r2SCAN gives FePd4Cu (space group Cmmm) a Fe magnetic moment of 3.52 Bohr magnetons and a Cu magnetic moment of 0.06 Bohr magnetons.
r2SCAN predicts that CoMnN2 (space group R3m) has a Co magnetic moment of 1.97 Bohr magnetons and a Mn magnetic moment of -2.06 Bohr magnetons.
r²SCAN+U predicts that NaCa3MgFeSi4O14 (space group P1) has a Fe magnetic moment of 3.82 Bohr magnetons.
r2SCAN predicts that Ba4GaO (space group Pmn21) has a Ga magnetic moment of -0.03 Bohr magnetons.